Calculated properties

Q: What does r2SCAN give for Ag3F4 (P63/m)?
A: The T$_{MF}$ is 215 K, the asymptotic Curie temperature is 155 K and the magnon energy bandwidth is 1650 meV.

Q: What does r2SCAN give for Cr$_{2}$MoV (F$\bar{4}$3m)?
A: The T$_{MF}$ is 2360 K and the asymptotic Curie temperature is -2690 K.

Q: What does r2SCAN give for AlFe$_{2}$Ba$_{3}$O$_{9}$ (P$\bar{3}$m1)?
A: The T$_{MF}$ is 520 K, the asymptotic Curie temperature is 520 K and the magnon energy bandwidth is 154 meV.

Task: estimate the r²SCAN+U result for CoRbAsO$_{4}$ (R$\bar{3}$).
Answer: T$_{MF}$ 36 K, asymptotic Curie temperature 29 K, magnon energy bandwidth 12 meV and speed of the fastest magnons 1.2 km/s

Task: estimate the r2SCAN result for orthorhombic GaFeO$_{3}$ (Pna2$_{1}$).
Answer: T$_{MF}$ 794 K, asymptotic Curie temperature -951 K and magnon energy bandwidth 95 meV

Task: estimate the r²SCAN+U result for Tl2MnF6 (Fm-3m).
Answer: T$_{MF}$ 1.2 K, asymptotic Curie temperature -3.5 K, magnon energy bandwidth 0.40 meV and speed of the fastest magnons 0.26 km/s